Mg₂Pt₄Ga₃ (Cmce, #64)
functional: r2SCAN
energy above the ground-state hull: 21 meV atom⁻¹
cohesion energy: 4.61 eV atom⁻¹
DOS at E_F: 0.31 per eV per atom
bare Sommerfeld coefficient: 6.66 mJ/(mol K²)
theoretical density: 11.59 g/cm^3
formation enthalpy with spin-orbit coupling: -0.729 eV atom⁻¹

Pd2Ag5 (C2/m)
functional: r2SCAN
energy above the ground-state hull: 0.0 meV atom⁻¹
cohesion energy: 3.30 eV atom⁻¹
DOS at E_F: 0.25 per eV per atom
bare Sommerfeld coefficient: 4.20 mJ/(mol K²)
theoretical density: 10.82 g/cm^3

V₃Ru (Immm, #71)
functional: r2SCAN
energy above the ground-state hull: 0.0 meV atom⁻¹
cohesion energy: 5.42 eV atom⁻¹
DOS at E_F: 0.62 per eV per atom
bare Sommerfeld coefficient: 5.88 mJ/(mol K²)
theoretical density: 8.01 g/cm^3

Ca₄Ag₃Au₂ (P3̄m1, #164)
functional: r2SCAN
energy above the ground-state hull: 58 meV atom⁻¹
cohesion energy: 3.13 eV atom⁻¹
DOS at E_F: 0.44 per eV per atom
bare Sommerfeld coefficient: 9.45 mJ/(mol K²)
theoretical density: 6.77 g/cm^3
formation enthalpy with spin-orbit coupling: -0.490 eV atom⁻¹

Ti₂V₂Co (I4/mmm, #139)
functional: r2SCAN
energy above the ground-state hull: 18 meV atom⁻¹
cohesion energy: 4.84 eV atom⁻¹
DOS at E_F: 1.08 per eV per atom
bare Sommerfeld coefficient: 12.70 mJ/(mol K²)
theoretical density: 6.12 g/cm^3

C1b MnRhSb
functional: r2SCAN
energy above the ground-state hull: 27 meV atom⁻¹
cohesion energy: 4.20 eV atom⁻¹
DOS at E_F: 0.58 per eV per atom
bare Sommerfeld coefficient: 4.08 mJ/(mol K²)
theoretical density: 8.18 g/cm^3
formation enthalpy with spin-orbit coupling: -0.457 eV atom⁻¹

Sc₃IrZn₃Ge₂ (P6̄2m, #189)
functional: r2SCAN
energy above the ground-state hull: 0.0 meV atom⁻¹
cohesion energy: 4.23 eV atom⁻¹
DOS at E_F: 0.47 per eV per atom
bare Sommerfeld coefficient: 9.90 mJ/(mol K²)
theoretical density: 7.17 g/cm^3
formation enthalpy with spin-orbit coupling: -0.739 eV atom⁻¹

TaWTe₄ (Pmn2₁, #31)
functional: r2SCAN+rVV10
energy above the ground-state hull: 9 meV atom⁻¹
cohesion energy: 4.72 eV atom⁻¹
DOS at E_F: 0.37 per eV per atom
bare Sommerfeld coefficient: 5.28 mJ/(mol K²)
theoretical density: 9.28 g/cm^3
formation enthalpy with spin-orbit coupling: -0.256 eV atom⁻¹

La₂SnGe₂ (P4/mbm, #127)
functional: r2SCAN
energy above the ground-state hull: 0.0 meV atom⁻¹
cohesion energy: 4.65 eV atom⁻¹
DOS at E_F: 0.43 per eV per atom
bare Sommerfeld coefficient: 5.05 mJ/(mol K²)
theoretical density: 6.76 g/cm^3
formation enthalpy with spin-orbit coupling: -0.872 eV atom⁻¹

NiAuTe₄ (P2/m, #10)
functional: r2SCAN+rVV10
energy above the ground-state hull: 25 meV atom⁻¹
cohesion energy: 3.26 eV atom⁻¹
DOS at E_F: 0.50 per eV per atom
bare Sommerfeld coefficient: 7.08 mJ/(mol K²)
theoretical density: 8.52 g/cm^3
formation enthalpy with spin-orbit coupling: -0.131 eV atom⁻¹

PtSn₅ (I4/mcm, #140)
functional: r2SCAN
energy above the ground-state hull: 174 meV atom⁻¹
cohesion energy: 3.71 eV atom⁻¹
DOS at E_F: 0.51 per eV per atom
bare Sommerfeld coefficient: 7.26 mJ/(mol K²)
theoretical density: 8.53 g/cm^3
formation enthalpy with spin-orbit coupling: -0.030 eV atom⁻¹

LaNiSi₂ (R3̄m, #166)
functional: r2SCAN
energy above the ground-state hull: 31 meV atom⁻¹
cohesion energy: 5.28 eV atom⁻¹
DOS at E_F: 0.38 per eV per atom
bare Sommerfeld coefficient: 3.56 mJ/(mol K²)
theoretical density: 5.78 g/cm^3

Y₃ZrS₆ (R3̄, #148)
functional: r2SCAN
energy above the ground-state hull: 91 meV atom⁻¹
cohesion energy: 5.76 eV atom⁻¹
DOS at E_F: 0.09 per eV per atom
bare Sommerfeld coefficient: 2.2 mJ/(mol K²)
theoretical density: 3.69 g/cm^3

LaNi₃Ga (Imma, #74)
functional: r2SCAN
energy above the ground-state hull: 64 meV atom⁻¹
cohesion energy: 4.53 eV atom⁻¹
DOS at E_F: 0.53 per eV per atom
bare Sommerfeld coefficient: 6.30 mJ/(mol K²)
theoretical density: 7.60 g/cm^3

SrCoZn₃ (Pm3̄m, #221)
functional: r2SCAN
energy above the ground-state hull: 126 meV atom⁻¹
cohesion energy: 2.26 eV atom⁻¹
DOS at E_F: 0.48 per eV per atom
bare Sommerfeld coefficient: 5.70 mJ/(mol K²)
theoretical density: 5.72 g/cm^3

Hf2Ni3CuIn2 (P3m1)
functional: r2SCAN
energy above the ground-state hull: 33 meV atom⁻¹
cohesion energy: 4.79 eV atom⁻¹
DOS at E_F: 0.42 per eV per atom
bare Sommerfeld coefficient: 7.92 mJ/(mol K²)
theoretical density: 10.82 g/cm^3
formation enthalpy with spin-orbit coupling: -0.368 eV atom⁻¹